DFT-r2SCAN gives LiCe2AgO2Te2 in P-4m2, No. 115 a size of the spin moment per cerium atom with spin-orbit interaction included of 0.93 Bohr magnetons and a total spin magnetization with SOC of 1.98 μB per formula unit.